Calculated properties

Q: What does SevenNet-l3i5 (machine-learned potential) give for strontium hafnium zirconium oxide (Sr2HfZrO6) (space group P4/mmm)?
A: The unit cell volume is 144.9 Å³ and the number of atoms in the cell is 10.

Task: estimate the r²SCAN+rVV10 result for LiOH·H2O (space group Pm).
Answer: unit cell volume (Z = 1) 44.28 Å³

Q: What does PET-OMAD-S (machine-learned potential) give for Ge2 Se1 Sn2 Te3 (space group Cm)?
A: The unit cell volume is 440.4 Å³ and the number of formula units Z is 2.

Task: estimate the r²SCAN+rVV10 result for cesium copper titanium sulfide (Cs2Cu2TiS4) (space group P4_2/mcm).
Answer: unit cell volume (Z = 2) 434.7 Å³

Task: estimate the MACE-MPA-0 (machine-learned potential) result for As1 Ga2 In4 P5 (space group Cm).
Answer: unit cell volume 604.0 Å³ and number of formula units Z 2

Q: What does r²SCAN give for Ge3 Si1 Ti2 (space group C222)?
A: The unit cell volume is 368.7 Å³ and the number of formula units Z is 4.

Task: estimate the GGA-PBEsol result for intermetallic Sr6CaLa7 (space group Pm).
Answer: unit cell volume (Z = 1) 568.3 Å³

Task: estimate the r²SCAN+SOC result for Au1 Ba4 Li3 Pd4 Zn4 (space group R3m).
Answer: unit cell volume (hexagonal axes, Z = 3) 1174 Å³

Task: estimate the GGA-PBEsol result for magnesium zinc selenide (MgZnSe2) (space group P3m1).
Answer: unit cell volume 96.74 Å³, number of formula units Z 1 and volume per atom 24.18 Å³

Q: What does r²SCAN give for B2 Ba2 N2 Pd1 Rh1 (space group P-4m2)?
A: The unit cell volume (Z = 1) is 129.0 Å³ and the volume per atom is 16.13 Å³.

Q: What does GGA-PBEsol give for barium tungsten silver oxide (Ba2WAgO6) (space group C2/m)?
A: The unit cell volume is 287.3 Å³ and the number of formula units Z is 2.

Task: estimate the r²SCAN result for Ge2 In6 O9 Pt1 (space group Fm-3m).
Answer: unit cell volume (Z = 4) 1030 Å³

Q: What does PET-MAD-S 1.6 (machine-learned potential) give for intermetallic Pd6CuAg2Zn3 (space group P-1)?
A: The unit cell volume is 176.0 Å³ and the number of formula units Z is 1.

Q: What does r²SCAN give for rhodium bismuth sulfide (Rh3Bi2S2) (space group R-3m)?
A: The unit cell volume (hexagonal axes, 21 atoms) is 405.3 Å³.

Q: What does BEEF-vdW give for Ca1 Ir1 Pt1 Sn4 Sr1 (space group Amm2)?
A: The unit cell volume is 394.9 Å³ and the number of formula units Z is 2.

Task: estimate the GGA-PBE result for intermetallic CrRuPt2Cd2 (space group R3m) (remark: doubtful).
Answer: unit cell volume (hexagonal axes, Z = 3) 358.9 Å³

Task: estimate the GGA-PBEsol result for potassium tin telluride (K2Sn3Te5) (space group C2/m).
Answer: unit cell volume (Z = 2) 715.1 Å³

Task: estimate the GGA-PBE result for Pb4 Se3 Te1 (space group R-3m).
Answer: unit cell volume (hexagonal axes) 749.9 Å³ and number of formula units Z 3

Task: estimate the r²SCAN+U result for FeZrCl6 (space group P-31c).
Answer: unit cell volume 429.0 Å³ and number of atoms in the cell 16

Task: estimate the GGA-PBEsol result for intermetallic Ni3AgIn6 (space group P3m1).
Answer: unit cell volume 183.4 Å³ and number of atoms in the cell 10

Q: What does r²SCAN give for lutetium osmium gallium antimonide (Lu3Os3Ga8Sb) (space group Pm-3m)?
A: The unit cell volume (15 atoms) is 257.9 Å³ and the volume per atom is 17.19 Å³.

Q: What does r²SCAN give for silver zinc nickel oxide (Ag2ZnNiO4) (space group C2/c)?
A: The unit cell volume (32 atoms) is 371.8 Å³.

Task: estimate the r²SCAN result for As1 Nb1 P1 Ta1 (space group Imm2).
Answer: unit cell volume 133.1 Å³, number of atoms in the cell 8 and volume per atom 16.64 Å³

Task: estimate the r²SCAN result for zinc indium tin phosphide (ZnIn2SnP4) (space group I-42m).
Answer: unit cell volume 386.7 Å³ and number of formula units Z 2

Q: What does r²SCAN give for intermetallic Dy2Ir2Zn (space group Immm)?
A: The unit cell volume is 197.2 Å³ and the number of atoms in the cell is 10.

Task: estimate the r²SCAN+rVV10 result for ordered Mg0.25Zn0.75Se (space group I-42m).
Answer: unit cell volume 373.1 Å³ and number of atoms in the cell 16

Task: estimate the HSE result for YCuP2 (space group I-4m2).
Answer: unit cell volume 141.7 Å³ and number of formula units Z 2

Q: What does r²SCAN+D4 give for cesium hydride (CsH) (space group P6_3/mmc)?
A: The unit cell volume (Z = 2) is 121.6 Å³.

Task: estimate the SevenNet-l3i5 (machine-learned potential) result for B1 Li1 Te2 (space group P3m1).
Answer: unit cell volume 91.93 Å³, number of formula units Z 1 and volume per atom 22.98 Å³

Task: estimate the HSE result for Ge1 Ni2 Pt2 Si1 (space group P4mm).
Answer: unit cell volume (6 atoms) 77.89 Å³ and volume per atom 12.98 Å³

Task: estimate the GGA-PBE result for intermetallic Pt2ZnSn (space group F-43m).
Answer: unit cell volume (Z = 4) 272.6 Å³

Task: estimate the PET-OMat-S (machine-learned potential) result for W2Re (space group Cmmm).
Answer: unit cell volume 189.7 Å³, number of atoms in the cell 12 and volume per atom 15.81 Å³